| formula | symmetry | method | magnetisation [T] | spin polarisation at Fermi level [%] |
|---|---|---|---|---|
| NiVO$_{4}$ | C2/m, no. 12 | r²SCAN+U | 0.17 | 100 |